Computed values

At the r²SCAN level, thorium tungsten nitride (Th₂WN₃) (Immm, orthorhombic) shows a volume of the unit cell of 181.3 Å³, a number of formula units Z of 2 and a volume per atom of 15.11 Å³.

According to AM05, orthorhombic BaNi₂P₄ has a volume of the unit cell (14 atoms) of 240.0 Å³ and a volume per atom of 17.14 Å³.